Task: estimate the r2SCAN+rVV10 result for chloromagnesite (anhydrous magnesium chloride) (at 600 K).
Answer: 3rd-order/2nd-order force ratio in percent for thermal displacements with classical statistics 29, percentage contribution of four-phonon processes to the scattering of heat-carrying phonons 16 and percent of lattice heat conduction due to interband phonon tunneling 5

Q: What does r2SCAN give for Ir4 Ta3 W1 (Pmmm)?
A: The shortest Ta–Ir bond length is 2.72 angstrom, the shortest Ta–W bond length is 2.77 angstrom and the shortest W–Ir bond length is 2.78 angstrom.

Q: What does HSE06+SOC give for Al2 Ge1 Te1 (I-42d)?
A: The intrinsic electrical conductivity divided by the relaxation time at 900 K is 0.00098 ×10¹⁸ per Ω m s.

Q: What does r2SCAN give for the (101) surface of Co2 Y6 Zn1 (Immm) (outermost layer half a plane of Zn, subsurface YCo)?
A: The site-projected magnetic moment of the outermost Co atoms is 1.29 μ_B.

Task: estimate the r2SCAN with HSE06 band edges result for Zr on La's site in monoclinic LaTaO4 (P21/c) (remark: further charges may be stable).
Answer: (2+/+) thermodynamic transition level above the valence band edge 0.99 eV, (2+/+) thermodynamic transition level below the conduction band edge 4.03 eV and (+/0) thermodynamic transition level above the valence band edge 4.55 eV

Task: estimate the r2SCAN result for Ag9 N1 O11 Si2 (P1).
Answer: elastic stiffness constant C24 10.6 GPa, elastic stiffness constant C25 -1.0 GPa, elastic stiffness constant C26 -10.1 GPa, elastic stiffness constant C34 18.3 GPa, elastic stiffness constant C35 -0.5 GPa and elastic stiffness constant C36 -15.2 GPa

Q: What does r2SCAN give for Ce2 H2 Se1 Te1 (P-3m1)?
A: The principal EFG component Vzz at the H site is -0.35 ×10²¹ V/m², the (Vxx − Vyy)/Vzz at the H site is 0.00, the H quadrupolar coupling constant CQ (absolute value) is 0.024 MHz, the max. NQR freq. (H) is 0.018 MHz, the principal EFG component Vzz at the Te site is 7.69 ×10²¹ V/m² and the (Vxx − Vyy)/Vzz at the Te site is 0.00.

Q: What does r2SCAN+rVV10 give for As1 Mn1 Se4 (C2/m) (remark: the magnetic order is undecided)?
A: The max. atomic moment is 3.06 μ_B, the saturation magnetisation μ_0M_s is 0.21 T, the modulus of the electron spin polarization P(EF) is 28 % and the energy of the lowest non-ferromagnetic order relative to the ferromagnetic state is 5 meV per magnetic atom.

Task: estimate the r2SCAN+U+rVV10 result for Cu2 Ge1 O3 (Pmmn).
Answer: V/N 11.2 Å^3/atom

Task: estimate the r2SCAN result for calcite lutetium orthoborate (R-3c) (temperature: 300).
Answer: lattice thermal conductivity along the c axis at room temperature (BTE, r2SCAN) 9.46 W/(m K)

Task: estimate the r2SCAN result for Sn1 Ti2 (Cmcm).
Answer: maximum ρλ over the transport axes 36.6 ×10⁻¹⁶ Ω m² and current spin polarization -36 %

Task: estimate the r2SCAN+rVV10 result for Ca1 K1 S4 Ta1 (P2_1/m).
Answer: E_f -1.62 eV atom⁻¹